formula & method & remark & result & experiment \\
\hline
tetragonal zirconia(100) covered by cubic cadmium sulfide (110) & r2SCAN+rVV10 with HSE06 band edges & - & hole barrier from CdS into ZrO$_2$ 1.66 eV; electron barrier from ZrO$_2$ into CdS -1.92 eV & - \\
silver gallium sulfide (103) covered by lithium chloride (100) & r2SCAN+rVV10 with HSE06 band edges & - & hole barrier from LiCl into AgGaS$_2$ -1.71 eV; electron barrier from AgGaS$_2$ into LiCl 3.92 eV & - \\
cubic carbon(110) covered by SrZn$_2$P$_2$(0001) & r2SCAN+rVV10 with HSE06 band edges & - & hole barrier from SrZn$_2$P$_2$ into C 0.11 eV; electron barrier from C into SrZn$_2$P$_2$ -3.75 eV & - \\
Pnnm PtO2(110) on Fm-3m BaTe(100) & r2SCAN+rVV10 with HSE06 band edges & - & hole barrier from PtO$_2$ into BaTe -0.08 eV; electron barrier from BaTe into PtO$_2$ -0.01 eV & - \\
strontium titanate (100) covered by zinc tin phosphide (100), fit 2 & r2SCAN+rVV10 with HSE06 band edges & - & hole barrier from ZnSnP$_2$ into SrTiO$_3$ 0.880 eV; electron barrier from SrTiO$_3$ into ZnSnP$_2$ -0.738 eV & - \\
cadmium tin phosphide (101) covered by silver aluminum selenide (101) & r2SCAN+rVV10 with HSE06 band edges & this method missed its lab check & hole barrier from AgAlSe$_2$ into CdSnP$_2$ -0.38 eV; electron barrier from CdSnP$_2$ into AgAlSe$_2$ 0.73 eV & - \\
zinc germanium arsenide (110) covered by silicon(110) & r2SCAN+rVV10 with HSE06 band edges & not checked against measurements & hole barrier from Si into ZnGeAs$_2$ -0.40 eV; electron barrier from ZnGeAs$_2$ into Si -0.31 eV & - \\
P3221 SiO2(10-10) on Cmc21 Si2N2O(100), fit 2 & r2SCAN+rVV10 with HSE06 band edges & - & hole barrier from SiO$_2$ into Si$_2$N$_2$O -1.59 eV; electron barrier from Si$_2$N$_2$O into SiO$_2$ -0.380 eV & - \\
PZT 50/50 (110) [perovskite (100)] covered by aluminum arsenide (110), fit 2 & r2SCAN+rVV10 with HSE06 band edges & - & hole barrier from AlAs into Pb$_2$ZrTiO$_6$ 2.34 eV & - \\
P21/m ZrS3(001) on R-3c AlF3(01-12) & r2SCAN+rVV10 with HSE06 band edges & - & hole barrier from ZrS$_3$ into AlF$_3$ 7.06 eV; electron barrier from AlF$_3$ into ZrS$_3$ -1.72 eV & - \\
I-42d AgAlTe2(110) on P4mm BaTiO3(210) & r2SCAN+rVV10 with HSE06 band edges & - & hole barrier from AgAlTe$_2$ into BaTiO$_3$ 2.63 eV; electron barrier from BaTiO$_3$ into AgAlTe$_2$ 1.31 eV & - \\
potassium selenide (110) covered by gadolinium aluminate (001), fit 2 & r2SCAN+rVV10 with HSE06 band edges & 4f levels left out & hole barrier from GdAlO$_3$ into K$_2$Se -1.05 eV; electron barrier from K$_2$Se into GdAlO$_3$ 2.83 eV & - \\
Fm-3m MgS(100) on P-31m PbSb2O6(10-12) & r2SCAN+rVV10 with HSE06 band edges & - & hole barrier from MgS into PbSb$_2$O$_6$ 0.691 eV; electron barrier from PbSb$_2$O$_6$ into MgS 1.31 eV & - \\
SrZrN$_2$(10$\bar{1}$4) covered by ferroelectric orthorhombic hafnium oxide (110) & r2SCAN+rVV10 with HSE06 band edges & - & hole barrier from HfO$_2$ into SrZrN$_2$ -2.32 eV; electron barrier from SrZrN$_2$ into HfO$_2$ 2.58 eV & - \\
bismuth indate (110) covered by tetragonal hafnium oxide (001) & r2SCAN+rVV10 with HSE06 band edges & - & hole barrier from HfO$_2$ into BiInO$_3$ -0.81 eV & - \\
BaMg$_2$Bi$_2$(10$\bar{1}$1) covered by AlGaAs$_2$(100) [zincblende (110)] & r2SCAN+rVV10 with HSE06 band edges & - & hole barrier from AlGaAs$_2$ into BaMg$_2$Bi$_2$ -0.94 eV; electron barrier from BaMg$_2$Bi$_2$ into AlGaAs$_2$ 0.24 eV & - \\
cadmium germanium arsenide (100) covered by SrTa$_4$O$_{11}$(11$\bar{2}$0) & r2SCAN+rVV10 with HSE06 band edges & - & hole barrier from SrTa$_4$O$_{11}$ into CdGeAs$_2$ -3.75 eV; electron barrier from CdGeAs$_2$ into SrTa$_4$O$_{11}$ 0.71 eV & - \\
Ba$_3$As$_2$O$_8$(0001) covered by tungsten diselenide (0001) & r2SCAN+rVV10 with HSE06 band edges & - & hole barrier from WSe$_2$ into Ba$_3$As$_2$O$_8$ 0.918 eV; electron barrier from Ba$_3$As$_2$O$_8$ into WSe$_2$ -3.94 eV & - \\
Pnma LaRhO3(001) on P42/mnm SnO2(100) & r2SCAN+rVV10 with HSE06 band edges & - & hole barrier from LaRhO$_3$ into SnO$_2$ 1.49 eV; electron barrier from SnO$_2$ into LaRhO$_3$ 0.782 eV & - \\
gallium arsenide (100) covered by praseodymium nitride (100) & r2SCAN+rVV10 with HSE06 band edges & 4f levels left out & hole barrier from PrN into GaAs -0.379 eV; electron barrier from GaAs into PrN -1.27 eV & - \\
F-43m GaSb(100) on F-43m ZnTe(100), fit 2 & HSE06 hybrid DFT & - & hole barrier from GaSb into ZnTe 0.51 eV & the interface of GaSb with ZnTe: valence band offset 0.34 eV (GaSb's edge is the higher, (110) face, crystalline ZnTe on GaSb(110), photoemission) \\
Aea2 Si2CN4(100) on Fd-3m C(110) & r2SCAN+rVV10 with HSE06 band edges & - & hole barrier from Si$_2$CN$_4$ into C -1.30 eV & - \\
P42/mnm SnO2(100) on Cmc21 Si2N2O(110) & r2SCAN+rVV10 with HSE06 band edges & - & hole barrier from SnO$_2$ into Si$_2$N$_2$O -1.12 eV; electron barrier from Si$_2$N$_2$O into SnO$_2$ -4.91 eV & - \\
silver phosphate (100) covered by barium orthostannate (001) & r2SCAN+rVV10 with HSE06 band edges & - & hole barrier from Ba$_2$SnO$_4$ into Ag$_3$PO$_4$ -0.48 eV; electron barrier from Ag$_3$PO$_4$ into Ba$_2$SnO$_4$ 2.17 eV & - \\